Simulation summary

formula, space group, method, remark, result
AgMn2Pd6, "C2/m, #12", MACE-MPA-0 (machine-learned potential), not the ground state, unit cell volume 281.2 Å³; number of formula units Z 2
KS2Sn, "R-3m, #166", r2SCAN meta-GGA, -, "cell volume (hexagonal axes, Z = 3) 306.0 Å³"
Ba4F7SbTe2, "P3m1, #156", HSE06+D3, -, unit cell volume (Z = 1) 328.2 Å³; volume per atom 23.44 Å³
GeNi2Sr, "P63/mmc, #194", r²SCAN+rVV10, -, cell volume V 150.2 Å³; number of formula units Z 2
Fe8Rh3Pt2Ni3, Amm2, DFT (PBEsol), -, cell volume 389.8 Å³; number of formula units Z 2; volume per atom 12.18 Å³
In4SbSn, "P4/mmm, #123", r2SCAN meta-GGA, -, volume of the unit cell 162.0 Å³; number of atoms in the cell 6
CrB-type niobium monoboride, "Cmcm, #63", BLYP, -, unit cell volume (Z = 4) 95.71 Å³
chalcopyrite ZnSiP2, I-42d, MACE-MPA-0 (machine-learned potential), -, volume of the unit cell 313.4 Å³; number of formula units Z 4
AsCaIMg, "Pmm2, #25", PBE+SOC, -, cell volume (4 atoms) 151.0 Å³
LaAuZn2Si, Imm2, r2SCAN meta-GGA, -, volume of the conventional unit cell 193.6 Å³; number of formula units Z 2
KNa3O8S2, "P-3, #147", r2SCAN meta-GGA, -, cell volume V (14 atoms) 181.3 Å³; volume per atom 12.95 Å³
Hf5Pd2, "I4/mmm, #139", PET-OMat-S (machine-learned potential), -, conventional cell volume (14 atoms) 284.4 Å³; volume per atom 20.31 Å³
Al3HgLiO12Si3, "P63, #173", r2SCAN meta-GGA, -, volume of the unit cell (Z = 2) 558.0 Å³
Cs5LaTe8, I-4, r²SCAN+rVV10, -, volume of the conventional unit cell 1309 Å³; number of atoms in the cell 28; volume per atom 46.74 Å³
Bi5Cu5O10Pb4Se5Sr, "P4/n, #85", r2SCAN meta-GGA, -, unit cell volume (Z = 2) 1114 Å³
CNbSiTi, "R3m, #160", MACE-MPA-0 (machine-learned potential), -, "unit-cell volume (hexagonal axes, Z = 3) 164.4 Å³; volume per atom 13.70 Å³"
Al2IrLi, "Fm-3m, #225", r2SCAN meta-GGA, -, unit-cell volume (Z = 4) 215.8 Å³
As4Fe2KNi2, "Pmma, #51", r2SCAN meta-GGA, -, unit cell volume (Z = 2) 412.7 Å³
Li3NiCoMnO6, C2, vdW-DF3-opt2, -, cell volume V 199.9 Å³; number of atoms in the cell 24
AlB2N2Sb, "Cm, #8", DFT (PBEsol), -, unit cell volume (12 atoms) 179.1 Å³; volume per atom 14.93 Å³
C4HfTi3, "Pm-3m, #221", r2SCAN meta-GGA, -, unit cell volume 86.32 Å³; number of formula units Z 1
HfO8VZr2, "Amm2, #38", r2SCAN meta-GGA, -, unit cell volume 260.3 Å³; number of formula units Z 2
Pt3W, "I4/mmm, #139", DFT (PBE), -, unit cell volume (Z = 2) 124.1 Å³
Co3Fe3Pd2, "P3m1, #156", r²SCAN+rVV10, -, conventional cell volume (8 atoms) 99.63 Å³; volume per atom 12.45 Å³
V2Rh3Cu, Cmmm, r2SCAN meta-GGA, -, unit cell volume 158.8 Å³; number of atoms in the cell 12
Ag2CuSbTe4, I-42m, SevenNet-l3i5 (machine-learned potential), -, unit-cell volume 518.3 Å³; number of atoms in the cell 16
Co2Hf4N, "Fd-3m, #227", r2SCAN meta-GGA, -, cell volume 1725 Å³; number of atoms in the cell 112
Al2O12Sn4, "P-1, #2", r²SCAN+rVV10, -, cell volume V 254.7 Å³; number of formula units Z 1
AgMoTaW, "Pmmm, #47", rSCAN, -, unit cell volume 65.84 Å³; number of atoms in the cell 4
Cd2Y, "Cmmm, #65", r2SCAN meta-GGA, -, unit-cell volume 293.0 Å³; number of atoms in the cell 12
C3Sc3Si, "Cmcm, #63", r2SCAN meta-GGA, -, conventional cell volume 371.3 Å³; number of formula units Z 4; volume per atom 13.26 Å³
Bi2ClInO2SSe, "I4mm, #107", r²SCAN+rVV10, -, unit cell volume (Z = 2) 316.0 Å³